Computed values

compound  space group  theory  result
AgAlP2S6  No. 5  r²SCAN  n for E ∥ (θ = 1° from z, φ = 0° from x) 2.061; n (E ∥ a) 2.642; index of refraction for b-polarized light 2.645
ZnBeTe2  No. 8  r²SCAN  n for E ∥ (θ = 81° from z, φ = 0° from x) 2.706; index of refraction for b-polarized light 2.709; n for E ∥ (θ = 9° from z, φ = 180° from x) 2.731
BiAlTeO6  No. 149  r²SCAN  no 2.092; nc 2.130
RbGeB3O7  No. 33  r²SCAN  n (E ∥ a) 1.556; index of refraction for b-polarized light 1.563; nc 1.593
Lu2Ge2O7  No. 92  r²SCAN  no 1.890; nc 1.880
LaYO2Te  No. 107  r²SCAN  no 2.588; nc 2.345
AgZnVO4  No. 82  r²SCAN  no 1.943; nc 2.038
CaMg2WO6  R3  r²SCAN  no 1.968; nc 1.932
Y3WO6(BO3)  No. 173  r²SCAN  no 2.013; nc 2.041
SeS  No. 5  r²SCAN  n for E ∥ (θ = 82° from z, φ = 180° from x) 2.241; index of refraction for b-polarized light 2.322; n for E ∥ (θ = 8° from z, φ = 0° from x) 2.956
AgAlGeTe4  I-4  r²SCAN  no 3.177; nc 3.220